Computed values

When SrNi7Al16O32 (space group C2) is calculated with r2SCAN+U, the unit cell volume (112 atoms) is 1088 Å³ and the volume per atom is 9.710 Å³.

We ran DFT-r2SCAN on NaNb3O8 (space group Cm) and found that its unit cell volume is 320.4 Å³ and its number of formula units Z is 2.

When Cu3AsS4 (space group I-42m) is calculated with r2SCAN+rVV10, the unit cell volume is 286.2 Å³ and the number of atoms in the cell is 16.

When Mg2CdZnS4 (space group Cm) is calculated with DFT-PBEsol, the unit cell volume is 1062 Å³ and the number of formula units Z is 6.